| Formula | Symmetry | Method | Remark | Result |
|---|---|---|---|---|
| orthorhombic Ca<sub>5</sub>As<sub>4</sub> | Cmce | r2SCAN with spin–orbit coupling | The undoped crystal's own electrons and holes change the coefficient by 10 μV/K or more up to 10¹⁹ per cm³ at 600 K and up to 10²⁰ at 900 K, and the second set's often at heavier doping and lower temperature too. Those values, of which some even have their sign reversed, hang on the gap, and on giving electrons and holes the same relaxation time. r2SCAN usually makes a gap too narrow. HSE06 gives these bands a gap of 0.80 eV | undoped thermopower S at room temperature with relaxation time inversely proportional to the DOS 727 uV/K; undoped thermopower S at 600 K with relaxation time inversely proportional to the DOS 339 uV/K; undoped thermopower S at 900 K with relaxation time inversely proportional to the DOS 190 uV/K |
| ScMnSi2 | Pbam | r2SCAN meta-GGA | - | fractional change in magnetic moment per fractional change in volume 2.30; bulk modulus 103 GPa |